DFT results

With r2SCAN+U+rVV10, we obtain for hexagonal NiO2 (P63mc) (at 600 K) an intragranular κ_lat along the a axis (grain size 100 nm) of 98 W/m-K, a single-grain lattice thermal conductivity κ_l (b axis, 100 nm grain) of 98 W/m-K and a lattice thermal conductivity along the c axis within a single 100 nm grain of 1.1 W/m-K.

With r2SCAN+rVV10, we obtain for orthorhombic Ba5Te4Se (Immm) (at 300 K) an intragranular κ_lat along the a axis (grain size 100 nm) of 3.3 W/m-K, a single-grain lattice thermal conductivity κ_l (b axis, 100 nm grain) of 3.6 W/m-K and a lattice thermal conductivity along the c axis within a single 100 nm grain of 2.6 W/m-K.

Calculations on monoclinic MgGe(PO4)2 (C2/m) (at 600 K) with r²SCAN yield an intragranular κ_lat along the a axis (grain size 100 nm) of 4.0 W/m-K, a single-grain lattice thermal conductivity κ_l (b axis, 100 nm grain) of 5.5 W/m-K and a lattice thermal conductivity along the c axis within a single 100 nm grain of 2.7 W/m-K.

With r²SCAN, we obtain for rhombohedral MgS (R3m) (at 300 K) an intragranular κ_lat along the a axis (grain size 100 nm) of 17 W/m-K, a single-grain lattice thermal conductivity κ_l (b axis, 100 nm grain) of 17 W/m-K and a lattice thermal conductivity along the c axis within a single 100 nm grain of 14 W/m-K.

Calculations on MnRuSe2 (P-4m2) (at 300 K) with r2SCAN+rVV10 (remark: metallic, and in good metals electrons carry most of the heat; the lattice part leaves out scattering by electrons, so may be too high) yield an intragranular κ_lat along the a axis (grain size 100 nm) of 7.7 W/m-K, a single-grain lattice thermal conductivity κ_l (b axis, 100 nm grain) of 7.7 W/m-K and a lattice thermal conductivity along the c axis within a single 100 nm grain of 0.96 W/m-K.

Calculations on Na3AlF6 (P21/c) (at 300 K) with r²SCAN yield an intragranular κ_lat along the a axis (grain size 100 nm) of 1.3 W/m-K, a single-grain lattice thermal conductivity κ_l (b axis, 100 nm grain) of 1.4 W/m-K and a lattice thermal conductivity along the c axis within a single 100 nm grain of 1.3 W/m-K.

With r²SCAN, we obtain for rhombohedral Rb3K5H8 (R-3m) (at 300 K) an intragranular κ_lat along the a axis (grain size 100 nm) of 1.6 W/m-K, a single-grain lattice thermal conductivity κ_l (b axis, 100 nm grain) of 1.6 W/m-K and a lattice thermal conductivity along the c axis within a single 100 nm grain of 1.5 W/m-K.

Calculations on monoclinic MnP4 (Cc) (at 300 K) with r²SCAN yield an intragranular κ_lat along the a axis (grain size 100 nm) of 23 W/m-K, a single-grain lattice thermal conductivity κ_l (b axis, 100 nm grain) of 18 W/m-K and a lattice thermal conductivity along the c axis within a single 100 nm grain of 17 W/m-K.

Calculations on hexagonal Y3AgSiS7 (P63) (at 600 K) with r²SCAN yield an intragranular κ_lat along the a axis (grain size 100 nm) of 0.71 W/m-K, a single-grain lattice thermal conductivity κ_l (b axis, 100 nm grain) of 0.71 W/m-K and a lattice thermal conductivity along the c axis within a single 100 nm grain of 1.3 W/m-K.

With r2SCAN+rVV10, we obtain for tetragonal MnAl2Te4 (I-4) (at 300 K) an intragranular κ_lat along the a axis (grain size 100 nm) of 2.4 W/m-K, a single-grain lattice thermal conductivity κ_l (b axis, 100 nm grain) of 2.4 W/m-K and a lattice thermal conductivity along the c axis within a single 100 nm grain of 3.0 W/m-K.

Calculations on monoclinic MgCo3MnO8 (C2) (at 300 K) with r2SCAN+U yield an intragranular κ_lat along the a axis (grain size 100 nm) of 20 W/m-K, a single-grain lattice thermal conductivity κ_l (b axis, 100 nm grain) of 21 W/m-K and a lattice thermal conductivity along the c axis within a single 100 nm grain of 12 W/m-K.

With r2SCAN+rVV10, we obtain for monoclinic MgHgSe2 (P21/m) (at 300 K) an intragranular κ_lat along the a axis (grain size 100 nm) of 1.6 W/m-K, a single-grain lattice thermal conductivity κ_l (b axis, 100 nm grain) of 1.1 W/m-K and a lattice thermal conductivity along the c axis within a single 100 nm grain of 1.4 W/m-K.

With r2SCAN+U, we obtain for hexagonal elpasolite Cs2NaCrF6 (at 300 K) an intragranular κ_lat along the a axis (grain size 100 nm) of 1.1 W/m-K, a single-grain lattice thermal conductivity κ_l (b axis, 100 nm grain) of 1.1 W/m-K and a lattice thermal conductivity along the c axis within a single 100 nm grain of 0.93 W/m-K.

Calculations on rhombohedral Al6Ge5 (R-3c) (at 600 K) with r²SCAN yield an intragranular κ_lat along the a axis (grain size 100 nm) of 1.8 W/m-K, a single-grain lattice thermal conductivity κ_l (b axis, 100 nm grain) of 1.8 W/m-K and a lattice thermal conductivity along the c axis within a single 100 nm grain of 1.9 W/m-K.

Calculations on wurtzite AlP (P63mc) (at 600 K) with r²SCAN yield an intragranular κ_lat along the a axis (grain size 100 nm) of 20 W/m-K, a single-grain lattice thermal conductivity κ_l (b axis, 100 nm grain) of 20 W/m-K and a lattice thermal conductivity along the c axis within a single 100 nm grain of 19 W/m-K.

With r²SCAN, we obtain for tetragonal CdZnO2 (P-4m2) (at 300 K) an intragranular κ_lat along the a axis (grain size 100 nm) of 12 W/m-K, a single-grain lattice thermal conductivity κ_l (b axis, 100 nm grain) of 12 W/m-K and a lattice thermal conductivity along the c axis within a single 100 nm grain of 7.0 W/m-K.